DFT results

Cu2PrGe2 (No. 139); DFT-PBEsol (remark: other calculations of this phase find no net moment); net magnetic moment: 2.09 μB per formula unit
NiPdF6 (No. 148); TASK; net magnetic moment: 2.00 μB per formula unit